When Ag2 Ge1 S3 [Cmc2₁, orthorhombic] is calculated with r2SCAN (remark: without LO-TO splitting), the ω_max(Γ) is 415 cm⁻¹.
When In1 Mg2 [Pnma, orthorhombic] is calculated with r2SCAN, the formation energy from the elements is -0.1 eV atom⁻¹.
When YHfAu6 [Pmm2] is calculated with r2SCAN, the NN Au–Au separation is 2.84 Å, the Hf–Au nearest-neighbor distance is 2.88 Å and the Y–Au nearest-neighbor distance is 2.96 Å.
When Ni1 S4 V2 [C2/m, monoclinic] is calculated with r2SCAN, the Ni 3d projected DOS at the Fermi level (states/eV per Ni atom) is 0.24, the V 3d projected DOS at the Fermi level (states/eV per V atom) is 0.49 and the S 3p projected DOS at the Fermi level (states/eV per S atom) is 0.057.
We ran r2SCAN+rVV10 shifted to the HSE06 gap on C₁₁H₁₅ClN₄ [P2₁, monoclinic] and found that its refractive index at 589 nm nearly normal to the bc plane is 1.64, its n(589 nm) at 5° from c is 1.69 and its refractive index along the b axis at 589 nm is 1.69.
We ran r2SCAN on Ir1 Mn2 Pd3 Zn3 [P1̄, triclinic] and found that its formation energy from the elements is -0.5 eV atom⁻¹.
When C₅H₆N₃Br [P1̄, triclinic] is calculated with r2SCAN+rVV10, the Br 4p PDOS per atom integrated over occupied states is 5.0 and the VBM-referenced center of mass of the occupied Br 4p partial DOS is -2.95 eV.
We ran r2SCAN+rVV10 with HSE06 band edges on orthorhombic tin sesquisulfide (001) contacted by tetragonal pentamolybdenum trisilicide (110) (remark: this method failed a lab check: a barrier's change between two metals on one substrate) and found that its barrier height Φ_Bn is 0.50 eV and its barrier height Φ_Bp is 0.72 eV.
When O1 S5 Zr3 [Cm, monoclinic] is calculated with HSE06 with spin-orbit coupling where it matters, over all directions, the m_e* is 0.75 mₑ.
When ZrWV2 [Fm-3m] is calculated with PBEsol, the calculated energy gap is 0.0 eV.
When Fe2 O1 S2 Sr1 [Pmmn, orthorhombic] is calculated with r2SCAN, the ω_max is 647 cm⁻¹, the average phonon frequency is 228 cm⁻¹, the Debye temperature from the mean phonon frequency is 437 K, the widest gap in the phonon density of states is 114 cm⁻¹, the vibrational energy at 0 K is 42.4 meV/atom and the isochoric specific heat capacity (298 K) is 0.474 J/(g K).
We ran rev-vdW-DF2 on Heusler Pd₂HfGa and found that its average volume per atom is 16 A^3/atom.
We ran r2SCAN+rVV10 on C₆H₄ClOTl [I4̄, tetragonal] and found that its energy above the convex hull is 294 meV/atom, its cohesive energy is 4.97 eV atom⁻¹, its crystallographic density D_x is 3.21 g/cm³ and its ΔH_f (incl. SOC) is -0.176 eV atom⁻¹.
We ran r2SCAN on Fe4 Pd5 Pt2 [C2/m, monoclinic] and found that its total magnetic moment per atom is 1.4 μB/atom.
We ran r2SCAN on Au3SnP7 [P21/m] and found that its r.m.s. amplitude of vibration of phosphorus parallel to the a axis at 298 K is 0.079 Å, its root-mean-square displacement of phosphorus atoms along b at 298 K is 0.078 Å and its root-mean-square displacement of phosphorus along the c axis at 298 K is 0.078 Å.
When Ag4 Ge1 P10 [R3m, rhombohedral] is calculated with r2SCAN, the optical reflectivity R at 450 nm is 37 %, the optical reflectivity R at 550 nm is 37 %, the optical reflectivity R at 633 nm is 36 % and the optical reflectivity R at 650 nm is 36 %.